Within DFT (r2SCAN), amorphous zirconium-beryllium-titanium-copper-nickel (41 at.% Zr, 23 at.% Be, 14 at.% Ti, 12 at.% Cu and 10 at.% Ni) (remark: a learned potential made the glass; this method failed its lab check) is found to have a thermal conductivity (electronic + lattice) at 300 K of 4.65 W/m-K, an electronic thermal conductivity κ$_{e}$ at T = 300 K of 4.07 W/m-K and a κ$_{L}$(300 K) of 0.59 W/m-K. Within DFT (r2SCAN), a-CuMo (remark: a learned potential made the glass; the alloy has partly unmixed; some cells are partly ordered; this method failed its lab check) is found to have a thermal conductivity (electronic + lattice) at 300 K of 6.74 W/m-K, an electronic thermal conductivity κ$_{e}$ at T = 300 K of 5.89 W/m-K and a κ$_{L}$(300 K) of 0.85 W/m-K. Within DFT (r2SCAN), amorphous nickel-zirconium-silicon (58 at.% Ni, 35 at.% Zr and 7 at.% Si) (remark: a learned potential made the glass; this method failed its lab check) is found to have a thermal conductivity (electronic + lattice) at 300 K of 4.85 W/m-K, an electronic thermal conductivity κ$_{e}$ at T = 300 K of 4.18 W/m-K and a κ$_{L}$(300 K) of 0.67 W/m-K. amorphous Ni63W20B17 was studied in DFT (r2SCAN) (remark: a learned potential made the glass; this method failed its lab check), where its thermal conductivity (electronic + lattice) at 300 K equals 5.92 W/m-K, its electronic thermal conductivity κ$_{e}$ at T = 300 K equals 5.24 W/m-K and its κ$_{L}$(300 K) equals 0.68 W/m-K.